DFT results

triclinic C20H10BF2N3S4 (#2), N vacancy (V(N)), 2i site, fractional coordinates 0.26, 0.86, 0.28, in equilibrium with the competing phases the host would decompose into by r²SCAN+rVV10 with HSE06 band edges -> E_f(q = +1, E_F = E_VBM) 2.47 eV, E_f(q = 0, E_F = E_VBM) 1.92 eV, E_f(q = -1, E_F = E_VBM) 3.02 eV
monoclinic lead hexaselenohypodiphosphate (#14) by r²SCAN + spin-orbit coupling -> valence-band spin splitting 0.00 meV, VB spin-splitting coefficient α 0.00 eV Å, SOC-induced conduction-band spin splitting 0.00 meV, spin-splitting parameter α of the conduction band 0.00 eV Å
monoclinic tantalum oxytribromide (#11) by a fit to the RPA's screening (on r²SCAN's bands) -> inverse screening length 1.10 Å⁻¹
Zr4VZn3 (P4/mmm) by DFT (r2SCAN) -> compression modulus 112 GPa
cubic VRuIrGa (#216), 99Ru Mössbauer spectrum by DFT (r2SCAN) -> Ru IS vs. Ru metal -0.42 mm/s, quadrupole coupling eQV_zz at the Ru site 0.00 mm/s
tetragonal LaBe2Ge2 (#139), (001) slab by DFT (r2SCAN) -> non-dissociative CH4 adsorption energy with the r2SCAN functional -0.19 eV
orthorhombic CuPSe (#31) by vdW-DF2 -> average volume per atom 21.0 Å³ per atom
Zr4RhPd3 (Pm) by DFT (r2SCAN) -> elastic tensor component C46 1.1 GPa